Simulation summary

Crystal, Symmetry, System, measured, Method, Remark, Result
Na2MgGeTe4, I-4, -, -, r²SCAN+rVV10, -, D_calc 4.01 g/cm3; energy relative to competing phases 68 meV/atom; crystal binding energy relative to isolated atoms 2.95 eV/atom
Ba2UCrO6, P4/mmm, "33% unlike-species pairs, P4/mmm ordering", -, DFT-PBEsol, -, D_calc 7.608 g/cm3; average nearest-neighbor distance 2.188 Å
NaLi2Bi, Fm-3m, -, -, r²SCAN+rVV10, -, D_calc 4.91 g/cm3; energy relative to competing phases -17 meV/atom; crystal binding energy relative to isolated atoms 2.33 eV/atom
VMnCo4Ge2, P4/mmm, -, -, DFT-r2SCAN, -, D_calc 8.64 g/cm3; energy relative to competing phases -5 meV/atom; crystal binding energy relative to isolated atoms 4.60 eV/atom; D(EF) 0.20 per eV per atom
CaRuSb, P4/nmm, -, -, DFT-r2SCAN, -, D_calc 6.34 g/cm3; energy relative to competing phases 113 meV/atom; crystal binding energy relative to isolated atoms 4.27 eV/atom; D(EF) 0.64 per eV per atom
Ta5Zn, P2_1/m, -, -, DFT-r2SCAN, -, D_calc 15.41 g/cm3; energy relative to competing phases 82 meV/atom; crystal binding energy relative to isolated atoms 6.85 eV/atom; D(EF) 0.93 per eV per atom
InGaBi2, I-42d, -, -, DFT-r2SCAN, -, D_calc 7.12 g/cm3; energy relative to competing phases 5 meV/atom; crystal binding energy relative to isolated atoms 2.50 eV/atom; D(EF) 0.04 per eV per atom
Sr2YTaO6, Fm-3m, -, -, DFT-r2SCAN, -, D_calc 6.19 g/cm3; energy relative to competing phases 67 meV/atom; crystal binding energy relative to isolated atoms 6.67 eV/atom
CuCrO4, Cmcm, -, -, r²SCAN+U, -, D_calc 4.23 g/cm3; energy relative to competing phases -36 meV/atom
Ce4Mn4O11, Pm, -, -, r²SCAN+U, -, D_calc 6.36 g/cm3
amorphous 63SnO2·23.3Ga2O3·13.7In2O3, -, -, -, r²SCAN+rVV10, a learned potential made the glass, material density 6.30 g/cm3
CaI2, R-3m, -, "CaI2 (hexagonal, P-3m1): density = 4 g/cm³", r²SCAN+D3(BJ), -, D_calc 3.985 g/cm3; average nearest-neighbor distance 3.136 Å; a 4.485 Å; lattice parameter c 21.09 Å; mean bond length between the I site and its 3 nearest neighbours 3.136 Å
AgO, I4_1/a, -, AgO (P21/c): density = 7.483 g/cm³ (298 K), DFT-r2SCAN, -, D_calc 7.65 g/cm3; energy relative to competing phases -34 meV/atom; crystal binding energy relative to isolated atoms 3.00 eV/atom
Pd3SnP16F48, R3m, -, -, r²SCAN+rVV10, -, D_calc 2.61 g/cm3; energy relative to competing phases 90 meV/atom; crystal binding energy relative to isolated atoms 4.09 eV/atom
Ag4Mo5O17, P-1, -, -, DFT-r2SCAN, -, D_calc 5.45 g/cm3; energy relative to competing phases -2 meV/atom; crystal binding energy relative to isolated atoms 5.06 eV/atom
Ta2NiH3, Fd-3m, -, -, DFT-r2SCAN, -, D_calc 12.91 g/cm3; energy relative to competing phases 133 meV/atom; crystal binding energy relative to isolated atoms 4.67 eV/atom; D(EF) 0.30 per eV per atom
Ba2Zn3In4Ge, P-4m2, -, -, DFT-r2SCAN, -, D_calc 6.46 g/cm3
Ti2ReIn, P4/mmm, -, -, DFT-r2SCAN, -, D_calc 9.77 g/cm3; energy relative to competing phases -17 meV/atom; crystal binding energy relative to isolated atoms 5.24 eV/atom; D(EF) 0.36 per eV per atom
a-(SiO2)0.742(B2O3)0.195(P2O5)0.063, -, -, -, r²SCAN+rVV10, a learned potential made the glass, material density 2.123 g/cm3; Young modulus 43.7 GPa; cation coordination number (mean) 3.70; average bond length 1.547 Å; formation energy E_f -2.77 eV/atom
a-Ge20Te65S15 (at.%), -, -, -, r²SCAN+rVV10, a learned potential made the glass, material density 4.988 g/cm3; Young modulus 18.823 GPa; mean number of nearest neighbours 2.483; average bond length 2.604 Å; formation energy E_f 0.004 eV/atom
a-(ZnO)0.667(Ga2O3)0.22(In2O3)0.113, -, -, -, r²SCAN+rVV10, a learned potential made the glass, material density 5.658 g/cm3; Young modulus 98.850 GPa; cation coordination number (mean) 4.564; average bond length 1.992 Å; formation energy E_f -1.752 eV/atom
W70Ti11Si19 amorphous alloy (at.%), -, -, -, DFT-r2SCAN, a learned potential made the glass; some cells are partly ordered, material density 14.8 g/cm3
TiO(SO4), Pnma, -, "TiO(SO4) (orthorhombic, Pmn21): density = 2.96 g/cm³", DFT-r2SCAN, -, D_calc 2.76 g/cm3
Mg2CdZnS4, P-42m, -, -, DFT-r2SCAN, -, D_calc 3.272 g/cm3; average nearest-neighbor distance 2.403 Å; a 5.663 Å; lattice parameter c 5.612 Å; average bond length from Mg to its 4 closest atoms 2.447 Å; average bond length from Cd to its 4 closest atoms 2.532 Å